First-principles data

tetragonal GeIn2MgN4 (space group I-42m)
functional: HSE06
HSE06 Fermi surface complexity factor for electrons: 1
m_e* (HSE06, lightest direction): 0.17 m_e
largest principal electron effective mass (HSE06): 0.19 m_e
minimum same-k energy spacing from the lowest conduction band to the next near the conduction band minimum in HSE06: 2.6 eV
assured electron Fermi-surface complexity factor N_v*K* at the HSE06 level: 1
assured conduction-band density of states effective mass at the HSE06 level: 0.17 m_e